DFT results

IrPd3Ge2Si2 [P4mm] by PBEsol -> unit cell volume (Z = 1) 116.3 Å³
hexagonal KTaS₂ [No. 194] by r²SCAN -> unit cell volume 158.5 Å³, number of atoms in the cell 8